formula; symmetry; system; functional; cell volume per atom [Å3/atom]
C12H8BrClN2O4; P-1; -; r²SCAN+rVV10; 11.2
Be₂PN₃; Cmc2₁, no. 36; +1.5% uniaxial deformation along [001]; rMS-RPBEl; 8.1
Ca₄Au₅In; P4/mmm, no. 123; -; DFT (r2SCAN); 22.9
V3NiC; P21/m; -; DFT (r2SCAN); 11.3
Nb₂Fe₂BiSb; Pm, no. 6; -; DFT (r2SCAN); 17.9
Hf₃InN₄; Pm-3m, no. 221; -; hybrid DFT (HSE06); 11.9
ScHfRuIn; P4mm; -; r²SCANh; 19.0
In₅GaAs₃PSb₂; P1, no. 1; -; DFT-PBEsol; 28.7
Zr₂Nb₂Au; I4/mmm, no. 139; -; DFT (r2SCAN); 19.6
PbSnSe2; P4/nmm; -; HSEsol; 27.4
In₄S₃; R-3m, no. 166; -; DFT (r2SCAN); 23.8
AgMn4O8; C2/m; -; r²SCAN+U; 12.8
Ga₃CrTe₆; P2₁/m, no. 11; -; r²SCAN+rVV10; 30.3
RaLaCuO2(BO3); P4bm; -; DFT (r2SCAN); 13.4
PbZn4S2Se3; R3m; -; hybrid DFT (HSE06); 24.5
Ra₂CuCl₆; P2₁/c, no. 14; -; r²SCAN+U+rVV10; 28.8